First-principles data

With r²SCAN+rVV10 with HSE06 band edges, we obtain for Sr(10-10) (P63/mmc)/GeO2(100) (P42/mnm) (remark: this method failed a lab check: a barrier's change between two metals on one substrate) an electron barrier of -0.30 eV and a hole barrier of 4.05 eV.
Calculations on RuAl(110)/BaO-terminated BaZrO3(001) (cubic perovskite type) with r²SCAN+rVV10 with HSE06 band edges yield an electron barrier of 1.60 eV.
Calculations on Pnma Ru4Si3(001) on Fm-3m CaF2(110) with r²SCAN+rVV10 with HSE06 band edges (remark: this method failed a lab check: a barrier's change between two metals on one substrate) yield an electron barrier of 3.48 eV and a hole barrier of 6.01 eV.
With r²SCAN+rVV10 with HSE06 band edges, we obtain for Zr5Al3C(10-10) (P63/mcm)/FeS2(100) (Pa-3) (remark: this method failed a lab check: a barrier's change between two metals on one substrate) an electron barrier of 0.29 eV and a hole barrier of 1.95 eV.
Calculations on a Zr2Rh/3C-SiC(100) stack with r²SCAN with HSE06 band edges (remark: this method failed its lab check) yield an electron barrier of 0.37 eV and a hole barrier of 1.85 eV.
Calculations on Au(100) (Fm-3m)/NaF(100) (Fm-3m) with r²SCAN+rVV10 with HSE06 band edges (remark: this method failed a lab check: a barrier's change between two metals on one substrate) yield an electron barrier of 4.96 eV and a hole barrier of 3.88 eV.
Calculations on I41/amd Sn(110) on P212121 Ag2SiO3(011) with r²SCAN+rVV10 with HSE06 band edges (remark: this method failed a lab check: a barrier's change between two metals on one substrate) yield an electron barrier of 0.33 eV and a hole barrier of 1.69 eV.
With r²SCAN with HSE06 band edges, we obtain for an YRh/4H-SiC(0001) stack (remark: this method failed its lab check) an electron barrier of 1.25 eV and a hole barrier of 1.89 eV.